First-principles data

Task: estimate the DFT-r2SCAN result for Ca3LaRhO6 [R-3c].
Answer: energy above the convex hull 104 meV atom⁻¹, E_coh 5.71 eV per atom and theoretical density 5.22 g/cm3

Task: estimate the r2SCAN+rVV10 result for PbCd4Te5 [Imm2].
Answer: energy above the convex hull 77 meV atom⁻¹, E_coh 2.53 eV per atom, theoretical density 5.85 g/cm3 and ΔHf (incl. SOC) -0.413 eV per atom